Crystal & Method & Remark & Result \\
\hline
R-3m PdCoO2(01-12) on top of Pm-3m ScF3(110) & r2SCAN+rVV10 & this method failed a lab check: work of separation & ideal work of separation 0.76 J/m2 \\
Sr(001) on V-ended V2AlC(0001) (211 MAX structure) & r2SCAN+rVV10 & - & ideal work of separation 1.87 J/m2; work of adhesion W_ad (at most 2γ_metal) 0.84 J/m2; θ_c 0 °; interfacial distance 2.86 Å \\
F-43m BP(110) on top of I-42m Ag2ZnSnS4(001) & r2SCAN+rVV10 & - & ideal work of separation 0.546 J/m2; minimum interfacial distance 2.39 Å; interface dipole potential -0.120 eV \\
Fm-3m Pt(111) on top of R-3 SbI3(0001) & r2SCAN+rVV10 & this method failed a lab check: work of separation & ideal work of separation 0.80 J/m2 \\